DFT results

At the DFT-r2SCAN level, CuNiSbS4 [Imma, #74] shows a m*_DOS (electrons) of 0.61 m0, a conduction-band effective DOS at 300 K of 1.2e+19 cm⁻³, an energy distance to the next-lowest conduction band with the same spin orientation of 0.02 eV, a hole effective mass of 1.2 m0, a DOS effective mass m*_DOS (holes) of 2.0 m0 and an effective valence band density of states (300 K) of 7e+19 cm⁻³. According to r2SCAN+U+rVV10, RbMn2PuBr8 [P-3] has a m*_DOS (electrons) of 17 m0, a conduction-band effective DOS at 300 K of 1.7e+21 cm⁻³, an energy distance to the next-lowest conduction band with the same spin orientation of 0.02 eV, a DOS effective mass m*_DOS (holes) of 19 m0, an effective valence band density of states (300 K) of 2.1e+21 cm⁻³ and a VB1–VB2 splitting in the spin channel of the VBM of 0.19 eV. According to r2SCAN+rVV10, AcH2I [P-3m1] has a m*_DOS (electrons) of 1.3 m0, a conduction-band effective DOS at 300 K of 3.8e+19 cm⁻³, a CB1–CB2 separation of 1.52 eV, a hole effective mass of 1.7 m0, a DOS effective mass m*_DOS (holes) of 2.5 m0 and an effective valence band density of states (300 K) of 1e+20 cm⁻³. At the r2SCAN+rVV10 level, CsKNpCl6 [P-31c] shows a m*_DOS (electrons) of 19 m0, a conduction-band effective DOS at 300 K of 2e+21 cm⁻³, an energy distance to the next-lowest conduction band with the same spin orientation of 0.00 eV, a ΔE from CBM to opposite-spin CBM of 0.49 eV, a hole effective mass of 28 m0 and a DOS effective mass m*_DOS (holes) of 14 m0. According to DFT-r2SCAN, EuTi(BO3)2 [R-3, #148] has a m*_DOS (electrons) of 4.2 m0, a conduction-band effective DOS at 300 K of 2.1e+20 cm⁻³, an energy distance to the next-lowest conduction band with the same spin orientation of 0.00 eV, a ΔE from CBM to opposite-spin CBM of 0.31 eV, a hole effective mass of 27 m0 and a DOS effective mass m*_DOS (holes) of 22 m0. At the r2SCAN+rVV10 level, Na2ReBr6 [R-3, #148] shows a m*_DOS (electrons) of 5.5 m0, a conduction-band effective DOS at 300 K of 3.2e+20 cm⁻³, an energy distance to the next-lowest conduction band with the same spin orientation of 0.03 eV, a hole effective mass of 2.6 m0, a DOS effective mass m*_DOS (holes) of 2.7 m0 and an effective valence band density of states (300 K) of 1.1e+20 cm⁻³. At the r2SCAN+rVV10 level, Na5TaS4Br2 [Amm2, #38] shows a m*_DOS (electrons) of 2.2 m0, a conduction-band effective DOS at 300 K of 8e+19 cm⁻³, a CB1–CB2 separation of 0.02 eV, a hole effective mass of 1.4 m0, a DOS effective mass m*_DOS (holes) of 2.6 m0 and an effective valence band density of states (300 K) of 1.1e+20 cm⁻³. At the r2SCAN+rVV10 level, K3InPa2Te6 [C2/m, #12] shows a m*_DOS (electrons) of 7.6 m0, a conduction-band effective DOS at 300 K of 5.3e+20 cm⁻³, an energy distance to the next-lowest conduction band with the same spin orientation of 0.03 eV, a hole effective mass of 1.9 m0, a DOS effective mass m*_DOS (holes) of 2.0 m0 and an effective valence band density of states (300 K) of 6.9e+19 cm⁻³. According to DFT-r2SCAN, LiAgRhF5 [C2/c, #15] has a m*_DOS (electrons) of 8.9 m0, a conduction-band effective DOS at 300 K of 6.7e+20 cm⁻³, a CB1–CB2 separation of 0.76 eV, a hole effective mass of 5.6 m0, a DOS effective mass m*_DOS (holes) of 13 m0 and an effective valence band density of states (300 K) of 1.1e+21 cm⁻³. According to r2SCAN+U+rVV10, Rb3CaMn2Cl9 [P-3m1, #164] has a m*_DOS (electrons) of 8.6 m0, a conduction-band effective DOS at 300 K of 6.3e+20 cm⁻³, an energy distance to the next-lowest conduction band with the same spin orientation of 0.00 eV, a hole effective mass of 6.3 m0, a DOS effective mass m*_DOS (holes) of 11 m0 and an effective valence band density of states (300 K) of 8.8e+20 cm⁻³. According to r2SCAN+rVV10, Fr2RbTaPo4 [I-42m, #121] has a m*_DOS (electrons) of 1.1 m0, a conduction-band effective DOS at 300 K of 2.9e+19 cm⁻³, a CB1–CB2 separation of 0.00 eV, a hole effective mass of 1.0 m0, a DOS effective mass m*_DOS (holes) of 1.6 m0 and an effective valence band density of states (300 K) of 5.1e+19 cm⁻³. At the r2SCAN+rVV10 level, C3H11ClNOP [P-1] shows a m*_DOS (electrons) of 0.69 m0, a conduction-band effective DOS at 300 K of 1.4e+19 cm⁻³, a CB1–CB2 separation of 1.14 eV, a hole effective mass of 18 m0, a DOS effective mass m*_DOS (holes) of 20 m0 and an effective valence band density of states (300 K) of 2.3e+21 cm⁻³.